Q: What does DFT-r2SCAN give for tetragonal KLiMn5Cu2As5 (space group P-4m2)?
A: The unit cell volume is 532.3 Å³ and the number of formula units Z is 2.

Q: What does DFT-r2SCAN give for hexagonal MnCoGe (space group P-62m) (remark: doubtful: it relaxed to a cell whose proportions differ from the given one's by over 8%)?
A: The unit cell volume (Z = 3) is 118.2 Å³.

Q: What does LAK give for hexagonal CeNi2Al3 (space group P6/mmm)?
A: The unit-cell volume (6 atoms) is 100.9 Å³.

Task: estimate the DFT-PBE result for Ta3AlC2 MAX phase.
Answer: cell volume 160.6 Å³ and number of formula units Z 2

Q: What does MACE-MPA-0 (machine-learned potential) give for tetragonal Rb2BaSiSe4 (space group I-42m)?
A: The unit cell volume (Z = 2) is 599.0 Å³.

Q: What does DFT-PBEsol give for calcite-type nickel(II) carbonate?
A: The unit cell volume (hexagonal axes) is 262.4 Å³ and the number of atoms in the cell is 30.

Task: estimate the r²SCAN+rVV10 result for tetragonal Cd2Al4SnGeAs8 (space group P-42m).
Answer: volume of the conventional unit cell 390.7 Å³ and number of atoms in the cell 16

Task: estimate the DFT-r2SCAN result for monoclinic Ti2Ta2Nb3 (space group C2/m).
Answer: unit cell volume (Z = 2) 248.6 Å³ and volume per atom 17.76 Å³

Task: estimate the PET-OMat-S (machine-learned potential) result for tetragonal Hf2Zr4Ni3Pt3Ge6 (space group P-4m2).
Answer: cell volume V 330.9 Å³ and number of atoms in the cell 18

Task: estimate the DFT-r2SCAN result for tetragonal LiBiTi2O6 (space group P4mm).
Answer: unit-cell volume (Z = 1) 126.9 Å³

Q: What does DFT-PBEsol give for monoclinic YGa5N6 (space group P2/m)?
A: The volume of the conventional unit cell (Z = 1) is 123.4 Å³.

Q: What does DFT-r2SCAN give for TiP-type hafnium monophosphide (space group P6_3/mmc)?
A: The unit cell volume (Z = 4) is 143.7 Å³.

Task: estimate the r²SCAN+rVV10 result for WMo2O8 (space group P-3m1).
Answer: cell volume 165.7 Å³ and number of atoms in the cell 11

Task: estimate the r²SCAN+rVV10 result for monoclinic Cs2PbI4 (space group C2/m).
Answer: cell volume 655.9 Å³ and number of atoms in the cell 14

Q: What does DFT-HSE06 give for hexagonal Sr3Ir (space group P6_322)?
A: The volume of the unit cell is 325.7 Å³ and the number of atoms in the cell is 8.

Task: estimate the SevenNet-0 (machine-learned potential) result for MnCo3 (space group P-6m2).
Answer: conventional cell volume (Z = 1) 41.42 Å³